DFT results

Calculations on PrNi4Cd in No. 216 with r2SCAN (remark: 4f moments left out) yield a net moment of 0.75 μB/formula unit.
With r2SCAN, we obtain for Rb2HfTeO6 in No. 225 a net moment of 0.00 μB/formula unit.
Calculations on Tl2MnCl6 in No. 225 with PBEsol (remark: other calculations of this phase find no net moment) yield a net moment of 3.00 μB/formula unit.
With r²SCAN+rVV10, we obtain for BaRuSi in No. 129 a net moment of 0.15 μB/formula unit.
Calculations on BaCu2F8 in No. 97 with r2SCAN yield a net moment of 0.00 μB/formula unit.
Calculations on BaCo4S4 in No. 65 with r2SCAN (remark: the magnetic order is undecided) yield a net moment of 0.00 μB/formula unit.
With r²SCAN+rVV10, we obtain for Li2HgSI2 in No. 36 a net moment of 0.00 μB/formula unit.
Calculations on ZnCr(BO3)2 in R-3 with r²SCAN+U yield a net moment of 2.0 μB/formula unit.
With r2SCAN, we obtain for Cs3OI in No. 221 a net moment of 0.00 μB/formula unit.
With r2SCAN, we obtain for RbSc10O3 in No. 160 (remark: the magnetic order is undecided) a net moment of 2.86 μB/formula unit.
Calculations on Cu3Co2PtNi2 in No. 69 with HSE06 (remark: doubtful: it relaxed to a cell whose proportions differ from the given one's by over 8%; another spin order may be lower) yield a net moment of 6.07 μB/formula unit.
Calculations on YPt4Al4 in No. 194 with r2SCAN yield a net moment of 0.00 μB/formula unit.